Crystal & Symmetry & Theory & Result \\
\hline
ordered Zr$_{0.25}$Ti$_{0.75}$Ta$_4$N$_6$ & P312, no. 149 & r2SCAN meta-GGA & unit cell volume (44 atoms) 481.4 Å³ \\
CaScO$_2$ & R$\bar{3}$m, no. 166 & r2SCAN meta-GGA & conventional cell volume (hexagonal axes, 12 atoms) 145.6 Å³ \\
KNaZrTe$_3$ & P2$_1$, no. 4 & r2SCAN+rVV10 & volume of the unit cell (Z = 2) 430.6 Å³; volume per atom 35.88 Å³ \\
Yb$_2$Ni$_4$As$_3$P & Amm2, no. 38 & MACE-MPA-0 (machine-learned potential) & cell volume V 313.8 Å³; number of formula units Z 2 \\